AuVTe4 in P2/m
functional: r2SCAN+rVV10
ρ × λ (worst axis): 459 ×10⁻¹⁶ Ω m²

Sc5HfGa6 in Immm
functional: r2SCAN
ρ × λ (worst axis): 25.2 ×10⁻¹⁶ Ω m²

MnP-type RuP
functional: r2SCAN
ρ × λ (worst axis): 54.8 ×10⁻¹⁶ Ω m²

Ba2RuPdGa6 in R-3m
functional: r2SCAN
ρ × λ (worst axis): 32.9 ×10⁻¹⁶ Ω m²

Hf2MnPd in P4/mmm
functional: r2SCAN
ρ × λ (worst axis): 14.8 ×10⁻¹⁶ Ω m²

MgCo2B2 in Fddd
functional: r2SCAN
ρ × λ (worst axis): 172 ×10⁻¹⁶ Ω m²

La4Ag3Ga2 in P-3m1
functional: r2SCAN
ρ × λ (worst axis): 26.4 ×10⁻¹⁶ Ω m²

Ca3Pa2ZrN6 in C2/m
functional: r2SCAN
ρ × λ (worst axis): 32.5 ×10⁻¹⁶ Ω m²

Ba2MnGaSe5 in Cmc2_1
functional: r2SCAN+rVV10
ρ × λ (worst axis): 349 ×10⁻¹⁶ Ω m²
spin polarization of the current: 100 %

Zr2Ru5B2Sb in P4/mbm
functional: r2SCAN
ρ × λ (worst axis): 49.3 ×10⁻¹⁶ Ω m²

Ni3Cu2Si2 in R-3m
functional: r2SCAN
ρ × λ (worst axis): 15.7 ×10⁻¹⁶ Ω m²

LaMg3Pd2 in P6/mmm
functional: r2SCAN
ρ × λ (worst axis): 22.1 ×10⁻¹⁶ Ω m²